Calculated properties

Formula & Space group & Method & Result \\
\hline
NaBaZrNbO$_6$ & F$\bar{4}$3m & SevenNet-l3i5 (machine-learned potential) & conventional cell volume 568.3 Å³; number of atoms in the cell 40 \\
Sr$_2$PdSi$_2$ & C2/m & r2SCAN & unit-cell volume (Z = 4) 501.6 Å³; volume per atom 25.08 Å³ \\
LaSeF & P63mc & r2SCAN & cell volume V (Z = 2) 148.5 Å³; volume per atom 24.76 Å³ \\
Ag3AuO6 & P1 & r2SCAN & conventional cell volume (Z = 1) 127.2 Å³ \\